{"formula": "Rh3V", "sg": "#221", "case": "Va_V⁰ defect, V-rich limit", "xc": "DFT-r2SCAN", "unrelaxed E_form [eV]": 3.23, "ΔM_tot [μB]": 0.0}
{"formula": "ScTlF4", "sg": "#15", "case": "Vac_F⁰ defect, 8f site at (0.11, 0.38, 0.93), F-rich conditions", "xc": "DFT-r2SCAN", "unrelaxed E_form [eV]": 6.06, "ΔM_tot [μB]": 1}
{"formula": "Sr6BiAlB6O18", "sg": "#148", "case": "Vac_Bi⁰ defect, Bi-rich limit", "xc": "DFT-r2SCAN", "unrelaxed E_form [eV]": 8.36}
{"formula": "AuCu3-type UGe3", "sg": "Pm-3m", "case": "neutral U vacancy, U-rich", "xc": "DFT-r2SCAN", "unrelaxed E_form [eV]": 3.25, "ΔM_tot [μB]": 1.9}
{"formula": "body-centered cubic vanadium", "case": "Va_V⁰ defect, V-rich limit", "xc": "DFT-r2SCAN", "unrelaxed E_form [eV]": 2.82}
{"formula": "Sn2La5Ge", "sg": "#55", "case": "Vac_La⁰ defect, 2a site (0, 0, 0), La-rich conditions", "xc": "DFT-r2SCAN", "unrelaxed E_form [eV]": 1.88}
{"formula": "CoVB3", "sg": "#63", "case": "Va_B⁰ defect, 4c position, (x, y, z) = (0, 0.47, 0.25), boron-rich environment", "xc": "DFT-r2SCAN", "unrelaxed E_form [eV]": 1.45, "ΔM_tot [μB]": 0.0}
{"formula": "Bi3IrO7", "sg": "Cmcm", "case": "neutral Ir vacancy, Ir-rich", "xc": "DFT-r2SCAN", "remark": "Another defect let the crystal relax to a form that is 6 meV per atom lower, so the crystal may be unstable, though in a metal so small a gain may come from the sampling of k-points", "unrelaxed E_form [eV]": 8.36}
{"formula": "Ca10O26P6", "sg": "#147", "case": "Vac_Ca⁰ defect, 2d (1/3, 2/3, z) with z = 0.52, Ca-rich chemical potentials", "xc": "DFT-r2SCAN", "unrelaxed E_form [eV]": 10.03}
{"formula": "LaPdIn4", "sg": "Cmcm", "case": "neutral Pd vacancy, Pd-rich", "xc": "DFT-r2SCAN", "unrelaxed E_form [eV]": 1.96, "ΔM_tot [μB]": 0.0}
{"formula": "Y3NTe3", "sg": "#14", "case": "Vac_N⁰ defect, N-rich limit", "xc": "r²SCAN+rVV10", "unrelaxed E_form [eV]": 4.92}
{"formula": "CuCo8Hf3", "sg": "#160", "case": "Vac_Hf⁰ defect, 3a site (0, 0, 0.51), Hf-rich conditions", "xc": "DFT-r2SCAN", "unrelaxed E_form [eV]": 3.23, "ΔM_tot [μB]": 2.3}
{"formula": "RhSbS", "sg": "#198", "case": "Vac_S⁰ defect, S-rich limit", "xc": "DFT-r2SCAN", "unrelaxed E_form [eV]": 3.58, "ΔM_tot [μB]": 0.0}
{"formula": "Al8SiO14", "sg": "#26", "case": "Vac_O⁰ defect, 2a site (0, 0.34, 0.96), O-rich conditions", "xc": "DFT-r2SCAN", "unrelaxed E_form [eV]": 6.51, "ΔM_tot [μB]": 0.0}
{"formula": "In4IrSr", "sg": "#51", "case": "Vac_Ir⁰ defect, Ir-rich limit", "xc": "DFT-r2SCAN", "unrelaxed E_form [eV]": 1.66, "ΔM_tot [μB]": 0.0}
{"formula": "ordered Hf0.75Ti0.25O2", "sg": "#2", "case": "Vac_Hf⁰ defect, Hf-rich chemical potentials, position 2i, (x, y, z) = (0.22, 0.29, 0.48)", "xc": "DFT-r2SCAN", "unrelaxed E_form [eV]": 18.86}
{"formula": "GaMg2PN4", "sg": "#31", "case": "Vac_P⁰ defect, P-rich limit", "xc": "DFT-r2SCAN", "unrelaxed E_form [eV]": 13.85, "ΔM_tot [μB]": 1}
{"formula": "o-lithium borohydride", "case": "Vac_B⁰ defect, B-rich limit", "xc": "DFT-r2SCAN", "unrelaxed E_form [eV]": 8.46, "ΔM_tot [μB]": 1}
{"formula": "Zn12Y", "sg": "#139", "case": "Vac_Y⁰ defect, Y-rich limit", "xc": "DFT-r2SCAN", "unrelaxed E_form [eV]": 3.93}
{"formula": "AgHf2", "sg": "#139", "case": "Vac_Hf⁰ defect, Hf-rich limit", "xc": "DFT-r2SCAN", "unrelaxed E_form [eV]": 3.39}
{"formula": "Fe5W2SiB2", "sg": "#127", "case": "Vac_Fe⁰ defect, 2c position, (x, y, z) = (0, 0.5, 0.5), iron-rich environment", "xc": "DFT-r2SCAN", "unrelaxed E_form [eV]": 1.75, "ΔM_tot [μB]": 0.2}
{"formula": "Rh2Al9", "sg": "P21/c", "case": "neutral Rh vacancy, Rh-rich", "xc": "DFT-r2SCAN", "unrelaxed E_form [eV]": 4.22, "ΔM_tot [μB]": 0.0}
{"formula": "ZrPtGa", "sg": "P-62c", "case": "neutral Pt vacancy, site 2b at 0 0 0.25, Pt-rich", "xc": "DFT-r2SCAN", "unrelaxed E_form [eV]": 3.48, "ΔM_tot [μB]": 0.0}
{"formula": "MgS", "sg": "F-43m", "case": "neutral Mg vacancy, Mg-rich", "xc": "DFT-r2SCAN", "unrelaxed E_form [eV]": 6.84, "ΔM_tot [μB]": 2}
{"formula": "A15 Nb3Ge", "sg": "Pm-3n", "case": "neutral Ge vacancy, Ge-rich", "xc": "DFT-r2SCAN", "remark": "ends as Nb on Ge's site beside a vacancy of Nb", "unrelaxed E_form [eV]": 4.51}
{"formula": "C15b Ni4MgLa", "case": "Vac_La⁰ defect, La-rich limit", "xc": "DFT-r2SCAN", "remark": "ends as Mg on La's site beside a vacancy of Mg", "unrelaxed E_form [eV]": 4.07, "ΔM_tot [μB]": 1.2}
{"formula": "CaMn2As2", "sg": "P-3m1", "case": "neutral As vacancy, As-rich", "xc": "DFT-r2SCAN", "unrelaxed E_form [eV]": 4.25}
{"formula": "monoclinic zinc diarsenide", "case": "Vac_As⁰ defect, Wyckoff 4e, x = 0.24, y = 0.51, z = 0.94, arsenic-rich growth conditions", "xc": "DFT-r2SCAN", "unrelaxed E_form [eV]": 2.85, "ΔM_tot [μB]": 1}
{"formula": "τ-Al3Co20B6", "case": "Vac_Al⁰ defect, 4a site (0, 0, 0), Al-rich conditions", "xc": "DFT-r2SCAN", "unrelaxed E_form [eV]": 2.13, "ΔM_tot [μB]": 3}
{"formula": "AlCoSi", "sg": "#11", "case": "Vac_Al⁰ defect, Al-rich limit", "xc": "DFT-r2SCAN", "unrelaxed E_form [eV]": 2.29, "ΔM_tot [μB]": 0.0}
{"formula": "Bi3SbO7", "sg": "#2", "case": "Vac_Bi⁰ defect, Bi-rich chemical potentials, position 2i, (x, y, z) = (0.26, 0.5, 0.88)", "xc": "DFT-r2SCAN", "unrelaxed E_form [eV]": 7.70, "ΔM_tot [μB]": 1}
{"formula": "ordered Ge0.1875Si0.8125", "sg": "#1", "case": "Vac_Ge⁰ defect, 1a site (0.0, 0.5, 0.25), Ge-rich conditions", "xc": "DFT-r2SCAN", "remark": "ends as Si on Ge's site beside a vacancy of Si", "unrelaxed E_form [eV]": 4.15, "ΔM_tot [μB]": 0.0}